Computed values

YPdSn (Pnma) by r2SCAN => shortest Pd–Sn bond length 2.68 Å, shortest Y–Pd bond length 3.11 Å